According to r²SCAN, La2 P2 Pt1 (#194) has a states at the Fermi level of 0.22 per eV per atom.

At the r²SCAN level, Ag1 O3 Pt1 (#227) shows a states at the Fermi level of 0.54 per eV per atom.

At the r²SCAN level, In1 S8 Ta5 (#12) shows a states at the Fermi level of 0.43 per eV per atom.

At the r²SCAN level, Co1 Sc2 Zn3 (#166) shows a states at the Fermi level of 0.53 per eV per atom.

According to r²SCAN, Sc6PtGe2Se3 (C2/m) has a states at the Fermi level of 0.44 per eV per atom.

At the r²SCAN level, WPt12In3 (P4/mmm) shows a states at the Fermi level of 0.50 per eV per atom.

According to r²SCAN, Ir1 La1 Mn1 Si2 (#119) has a states at the Fermi level of 0.35 per eV per atom.

At the r²SCAN level, Co1 Ge4 Pt1 (#166) shows a states at the Fermi level of 0.23 per eV per atom.